Q: What does PBEsol+DMFT give for intermetallic Co4Pt5Zn [P4/mmm]?
A: The coefficient of the T-linear term in the electronic heat capacity is 177.9 mJ/(mol K²).

Task: estimate the PBEsol+DMFT result for intermetallic LuNi2Al5 [Immm].
Answer: coefficient of the T-linear term in the electronic heat capacity 5.560 mJ/(mol K²)

Task: estimate the PBEsol+DMFT result for intermetallic CoPt2Cu [P4/mmm].
Answer: coefficient of the T-linear term in the electronic heat capacity 48.64 mJ/(mol K²)

Task: estimate the PBEsol+DMFT result for intermetallic RuCo5 [P-62m].
Answer: coefficient of the T-linear term in the electronic heat capacity 45.258 mJ/(mol K²)

Task: estimate the PBEsol+DMFT result for the tantalum vanadium germanide TaV2Ge2 [P4/mbm].
Answer: coefficient of the T-linear term in the electronic heat capacity 14.555 mJ/(mol K²)

Q: What does PBEsol+DMFT give for ScRuIn [P-62m]?
A: The coefficient of the T-linear term in the electronic heat capacity is 5.859 mJ/(mol K²).

Q: What does PBEsol+DMFT give for V2O3 (vanadium sesquioxide) [Immm]?
A: The coefficient of the T-linear term in the electronic heat capacity is 20.755 mJ/(mol K²).

Task: estimate the PBEsol+DMFT result for L12 Ni3Pd.
Answer: coefficient of the T-linear term in the electronic heat capacity 107.28 mJ/(mol K²)

Task: estimate the PBEsol+DMFT result for intermetallic FeIr3 [Cmcm].
Answer: coefficient of the T-linear term in the electronic heat capacity 17.800 mJ/(mol K²)

Task: estimate the PBEsol+DMFT result for Ta2Ti3Ir [R-3m].
Answer: coefficient of the T-linear term in the electronic heat capacity 16.530 mJ/(mol K²)

Task: estimate the PBEsol+DMFT result for the cobalt germanide Co7Ge [Fm-3m].
Answer: coefficient of the T-linear term in the electronic heat capacity 96.08 mJ/(mol K²)

Q: What does PBEsol+DMFT give for a 2D sheet of monoclinic molybdenum ditelluride (MoTe2) (layer count 1)?
A: The coefficient of the T-linear term in the electronic heat capacity is 1.779 mJ/(mol K²).

Task: estimate the PBEsol+DMFT result for Sr2Ti2AsSbOF2 [I4mm].
Answer: coefficient of the T-linear term in the electronic heat capacity 13.239 mJ/(mol K²)

Q: What does PBEsol+DMFT give for the lutetium cobalt germanide LuCo2Ge2 [I4/mmm]?
A: The coefficient of the T-linear term in the electronic heat capacity is 9.040 mJ/(mol K²).

Task: estimate the PBEsol+DMFT result for the (11-20) surface of CoNiCu2 [P-6m2] (4.9 Å film).
Answer: coefficient of the T-linear term in the electronic heat capacity 60.12 mJ/(mol K²)

Q: What does PBEsol+DMFT give for intermetallic Mn3Rh [P-4m2] (+5.4% shear, axes [001] and [110])?
A: The coefficient of the T-linear term in the electronic heat capacity is 54.64 mJ/(mol K²).

Task: estimate the PBEsol+DMFT result for intermetallic TiPdAu [I4mm].
Answer: coefficient of the T-linear term in the electronic heat capacity 4.143 mJ/(mol K²)

Task: estimate the PBEsol+DMFT result for SrPdIrGe2 [I-4m2].
Answer: coefficient of the T-linear term in the electronic heat capacity 6.825 mJ/(mol K²)

Task: estimate the PBEsol+DMFT result for PdTeI2 [P21/m] (+0.75% shear, axes [100] and [010]).
Answer: coefficient of the T-linear term in the electronic heat capacity 0.632 mJ/(mol K²)

Task: estimate the PBEsol+DMFT result for intermetallic MnAl2 [P4/mmm].
Answer: coefficient of the T-linear term in the electronic heat capacity 21.861 mJ/(mol K²)

Task: estimate the PBEsol+DMFT result for intermetallic HgMoNi2 [P4/mmm].
Answer: coefficient of the T-linear term in the electronic heat capacity 8.620 mJ/(mol K²)

Q: What does PBEsol+DMFT give for the (100) surface of Zr2TiGa2 [P4/mbm] (7.0 Å film)?
A: The coefficient of the T-linear term in the electronic heat capacity is 28.530 mJ/(mol K²).

Task: estimate the PBEsol+DMFT result for Ti4CuAg [P4/mmm] (on the lattice of Ti4AuAg).
Answer: coefficient of the T-linear term in the electronic heat capacity 11.520 mJ/(mol K²)

Q: What does PBEsol+DMFT give for tetragonal rutile vanadium dioxide (VO2)?
A: The coefficient of the T-linear term in the electronic heat capacity is 21.165 mJ/(mol K²).

Q: What does PBEsol+DMFT give for intermetallic MoCo3 [R-3m]?
A: The coefficient of the T-linear term in the electronic heat capacity is 18.500 mJ/(mol K²).

Q: What does PBEsol+DMFT give for the zirconium nickel phosphide ZrNi6P4 [P-6m2]?
A: The coefficient of the T-linear term in the electronic heat capacity is 17.18 mJ/(mol K²).

Task: estimate the PBEsol+DMFT result for ordered Ni3Zn0.5Cd0.5 [P-6m2].
Answer: coefficient of the T-linear term in the electronic heat capacity 44.76 mJ/(mol K²)

Task: estimate the PBEsol+DMFT result for the calcium copper oxide Ca2CuO4 [I4/mmm].
Answer: coefficient of the T-linear term in the electronic heat capacity 2.156 mJ/(mol K²)

Task: estimate the PBEsol+DMFT result for the tungsten vanadium telluride WVTe4 [Amm2].
Answer: coefficient of the T-linear term in the electronic heat capacity 19.296 mJ/(mol K²)

Task: estimate the PBEsol+DMFT result for the palladium niobium sulfide PdNb2S6 [C2/m] (uniaxial strain ∥ [010]: +2%).
Answer: coefficient of the T-linear term in the electronic heat capacity 3.366 mJ/(mol K²)

Task: estimate the PBEsol+DMFT result for Ca2Ni6SnC [R-3m] (-1.2% biaxial strain in the (0001) plane).
Answer: coefficient of the T-linear term in the electronic heat capacity 15.14 mJ/(mol K²)

Q: What does PBEsol+DMFT give for intermetallic NiPtIn3 [P2/m]?
A: The coefficient of the T-linear term in the electronic heat capacity is 4.135 mJ/(mol K²).